- SrVMoO$_6$ in P1, No. 1, absolute temperature 600 K: r2SCAN+U median group velocity of heat-carrying phonons along the direction of highest thermal conductivity 2.3 km s⁻¹, median τ of heat-carrying phonons along the κ$_{max}$ direction 2.5 ps
- CaN in C2/m, No. 12, absolute temperature 300 K: r²SCAN median group velocity of heat-carrying phonons along the direction of highest thermal conductivity 2.8 km s⁻¹, median τ of heat-carrying phonons along the κ$_{max}$ direction 3.7 ps